We ran r²SCAN with independent particles and HSE06's gap on β-niobium(V) oxynitride and found that its independent-particle electronic dielectric constant is 8.42, its Abbe number (νd) is 10.7, its spread of the absorption onset energy E_onset between polarisations is 0.27 eV, its photovoltaic efficiency limit for an absorber thickness of 500 nm is 4.4 % and its α(589 nm) is 0.00 per μm.